Computed values

r2SCAN+rVV10 predicts that titanium trichloride (P-62c, hexagonal) has a net magnetic moment of 0.00 μB/formula unit.
WC predicts that Ce2STeH2 (P-3m1, trigonal) (remark: another spin order may be lower) has a total magnetic moment per formula unit of 1.91 Bohr magnetons.
DFT-r2SCAN gives NdPt (Cmcm, orthorhombic) (remark: 4f moments left out) a total magnetic moment of 0.00 μB/formula unit.
PBE+U predicts that RbGdCdSe3 (Cmcm, orthorhombic) has a magnetic moment of 0.00 μB/formula unit.
DFT-PBEsol gives FePtNi (I4mm, tetragonal) (remark: another spin order may be lower) a total magnetic moment of 3.72 μB per formula unit.
HSEsol predicts that Fe3CoSn8 (P422) (remark: doubtful: the cell isn't fully relaxed; another spin order may be lower) has a total spin moment of 0.78 μB per formula unit.
r2SCAN+rVV10 gives LiPuSn2Se4 (P2/m) a magnetic moment of 0.00 μB/formula unit.
SOGGA gives VPt3 (Pm-3m, cubic) (remark: doubtful) a total spin moment of 1.26 μB per formula unit.
r2SCAN+rVV10 gives SrBrCl (Pnma, orthorhombic) a net magnetic moment of 0.00 μB/formula unit.
WC predicts that Er2Ni2Al (Immm, orthorhombic) (remark: other calculations of this phase find no net moment) has a magnetic moment of 4.87 μB per formula unit.
HSE06+D3 gives bismuth orthoborate (R3m, rhombohedral) a total spin moment of 0.00 μB per formula unit.
DFT-r2SCAN predicts that Hf6ZnAl2 (I4/mmm, tetragonal) has a total magnetic moment of 0.00 μB/formula unit.
DFT-PBEsol gives Ni3Ir2PtCu9 (Cm) (remark: another spin order may be lower) a total magnetic moment per formula unit of 1.68 μB.
PBEsol+SOC gives ScMnGe (I4/mmm) (remark: another spin order may be lower) a total magnetic moment of 2.82 μB/formula unit.
PBE+U predicts that CoNi11O16 (P-4m2, tetragonal) (remark: another spin order may be lower) has a net moment of 1.01 μB/formula unit.
DFT-r2SCAN predicts that LiAuGa (F-43m, cubic) has a total magnetic moment of 0.00 μB/formula unit.
DFT-PBEsol predicts that TiCoNi2 (Amm2, orthorhombic) has a total magnetic moment per formula unit of 0.8 Bohr magnetons.
HISS predicts that PtCo3Pd (Imm2, orthorhombic) (remark: another spin order may be lower) has a net moment of 6.78 μB/formula unit.
DFT-PBE predicts that Co2PdNi (Pmmm) (remark: another spin order may be lower) has a magnetic moment per formula unit of 4.60 μB.
DFT-r2SCAN gives Ba2Mg2NiF10 (C2/m, monoclinic) (remark: another spin order may be lower) a magnetic moment per formula unit of 2.01 μB.
BEEF-vdW gives TaMnSe5 (P2_1/m, monoclinic) (remark: not the ground state) a M_tot of 3.69 μB per formula unit.
DFT-r2SCAN predicts that GdPSe (Pnma, orthorhombic) has a total spin moment of 0.00 μB/formula unit.
DFT-PBE predicts that HoCrB4 (Cmmm, orthorhombic) (remark: 4f moments left out) has a total magnetic moment of 0.00 μB/formula unit.
DFT-PBEsol gives CsCuCl2Br (Cmcm) (remark: another spin order may be lower) a total spin moment of 0.98 μB/formula unit.